Simulation summary

When CaPd2AsP3 (Imm2) is calculated with DFT (PBEsol), the Debye temperature Θ_D from the average sound velocity is 250.3 K.
We ran DFT (PBEsol) on TaSn2 (Fddd) and found that its Debye temperature Θ_D from the average sound velocity is 275.1 K.
When Zr2NbMoN4 (Pmm2) is calculated with DFT (PBEsol), the Debye temperature Θ_D from the average sound velocity is 685.2 K.
We ran DFT (PBEsol) on K2BaCd2Se4 (C2/m) and found that its Debye temperature Θ_D from the average sound velocity is 149.6 K.
When AgCd2GaSe2S2 (Fmm2) is calculated with DFT (LDA), the Debye temperature Θ_D from the average sound velocity is 218.7 K.
When InGa3PSb3 (P1) is calculated with PET-OMAD-S (machine-learned potential), the Debye temperature Θ_D from the average sound velocity is 234.0 K.
When Al6TeO12 (R-3) is calculated with HSEsol, the Debye temperature Θ_D from the average sound velocity is 837.4 K.
When wurtsalt ZnZrN2 (P3m1) is calculated with DFT (r2SCAN), the Debye temperature Θ_D from the average sound velocity is 544.4 K.
We ran DFT (r2SCAN) on TiCuGa2 (Cmcm) and found that its Debye temperature Θ_D from the average sound velocity is 376.0 K.
We ran SG4 on Ba2Sr2S3O (I4/mmm) and found that its Debye temperature Θ_D from the average sound velocity is 290.0 K.
When ordered BeSn0.5Ge0.5As2 (I-4) is calculated with DFT (PBEsol), the Debye temperature Θ_D from the average sound velocity is 365.2 K.
We ran DFT (PBEsol) on Cd2Mg4Se3Te3 (P3m1) and found that its Debye temperature Θ_D from the average sound velocity is 190.3 K.
We ran MACE-MPA-0 (machine-learned potential) on GdLuCu2Si2 (P-3m1) (1/1 SL) and found that its Debye temperature Θ_D from the average sound velocity is 327.4 K.
When ordered Ba0.25Sr0.5Ca0.25S (Cmmm) is calculated with hybrid DFT (HSE06), the Debye temperature Θ_D from the average sound velocity is 328.3 K.
We ran DFT (PBEsol) on Ti4Ru3Cu (Pmmm) and found that its Debye temperature Θ_D from the average sound velocity is 415.5 K.